DFT (r2SCAN) predicts that hexagonal W$_2$MnFe$_3$ (P6$_3$/mmc) has a magnetic moment on the manganese atom of -2.97 Bohr magnetons and a magnetic moment on the iron atom of 1.76 Bohr magnetons.